First-principles data

| Compound | Symmetry | Theory | Result |
|---|---|---|---|
| FeCoPt2 | P4/mmm, #123 | r2SCAN | unit-cell volume (4 atoms) 54.52 Å³ |
| Lu2AsBi | R-3m, #166 | revTPSS | unit-cell volume (hexagonal axes, 12 atoms) 274.9 Å³ |
| Hg2ZnSeTe2 | I-4m2, #119 | PET-MAD-S 1.6 (machine-learned potential) | unit-cell volume (Z = 2) 373.8 Å³ |
| cubic indium mononitride | - | PBEsol+D3(BJ) | unit-cell volume (Z = 4) 121.3 Å³; volume per atom 15.17 Å³ |
| Y6ScInN8 | C2/m, #12 | PBEsol | unit-cell volume (32 atoms) 437.9 Å³; volume per atom 13.69 Å³ |
| NiPtCuAl5 | P4mm, #99 | r2SCAN | unit-cell volume (Z = 1) 110.7 Å³ |
| NbTa | Pm-3m, #221 | r2SCAN | unit-cell volume 36.07 Å³; number of formula units Z 1 |
| MnNi3Si8 | Pm-3m, #221 | r2SCAN | unit-cell volume (12 atoms) 156.2 Å³ |
| Cs2Tl3I4Br | C2/m, #12 | r2SCAN | unit-cell volume (Z = 2) 967.4 Å³; volume per atom 48.37 Å³ |
| Tl3TeO3F3 | R3m, #160 | r2SCAN | unit-cell volume (hexagonal axes) 581.1 Å³; number of atoms in the cell 30 |
| dicesium cerium hexachloride | P-3m1, #164 | r2SCAN | unit-cell volume 299.4 Å³; number of formula units Z 1 |
| Bi2ScAlO6 | P-6m2, #187 | LDA | unit-cell volume (Z = 1) 133.8 Å³ |
| GeSbSe | C2/m | PET-MAD-S 1.6+D3(BJ) (machine-learned potential) | unit-cell volume (12 atoms) 334.4 Å³ |
| HfMoTc2 | Fm-3m, #225 | r2SCAN | unit-cell volume (16 atoms) 255.2 Å³; volume per atom 15.95 Å³ |
| Cr3Pt | P63/mmc, #194 | PBEsol | unit-cell volume (Z = 2) 98.40 Å³; volume per atom 12.30 Å³ |
| hcp titanium | - | LDA | unit-cell volume 32.09 Å³; number of atoms in the cell 2; volume per atom 16.04 Å³ |